Calculated properties

HSE06 predicts that orthorhombic GaIn₄As₃N₂ (Imm2, orthorhombic) has an energy of mixing ΔE_mix (reference states: GaIn₄N₅ and GaIn₄As₅, both in space group Imm2) of 130.0 meV/atom.